DFT results

We ran HSE06 hybrid DFT on CuPuZrS4 [Imma] and found that its calculated minimum direct energy gap is 0.34 eV.